Computed values

## NdSb3Te6 (R-3m, No. 166)
HSE06+D3 results
remark: 4f levels left out
theoretical band gap: 0.80 eV

## Mg2TaN3 (C2/c, No. 15)
MN15-L results
theoretical band gap: 2.13 eV

## GaN
AM05 results
theoretical band gap: 2.01 eV
experimental value: band gap 3.44 eV (hexagonal, 298 K)

## K2ZrI6 (R-3, No. 148)
r2SCAN+rVV10 results
theoretical band gap: 2.11 eV

## V4InSiC2 (P-6m2, No. 187)
r2SCAN+D3(BJ)-ATM results
theoretical band gap: 0.00 eV

## V4O7F5 (P1)
HSE06 results
theoretical band gap: 2.31 eV

## La5PTe4 (I4/mmm, No. 139)
HSE06 results
theoretical band gap: 0.00 eV

## K2AuAgO4 (Amm2, No. 38), (010) facet, d_slab = 4.3 Å
PBEsol results
theoretical band gap: 0.90 eV

## Ti2Cl3Br3 (Amm2)
HSE06+D3(BJ) results
theoretical band gap: 1.28 eV

## CaMnTi8(PO4)12 (R-3, No. 148)
HSE06 results
theoretical band gap: 4.14 eV

## LiNbO3-type ZnSnO3
GW (G0W0@r2SCAN) results
theoretical band gap: 3.57 eV
experimental value: band gap 3.4 eV

## Zn4O3Se (I-42m, No. 121)
CAM-B3LYP results
theoretical band gap: 4.72 eV

## HgS (P42/mnm)
MGGAC results
theoretical band gap: 0.60 eV
experimental value: HgS (P3121): band gap 2.0 eV (red form)

## Nb16V15O76(AsO4) (Cm, No. 8)
HSE06 results
theoretical band gap: 3.32 eV

## Ac2UPuN4 (P2/m, No. 10)
r2SCAN results
theoretical band gap: 0.00 eV

## Zn2SnSiAs4 (I-42m, No. 121), biaxially strained by +1.6% in the (001) plane
AM05 results
theoretical band gap: 0.00 eV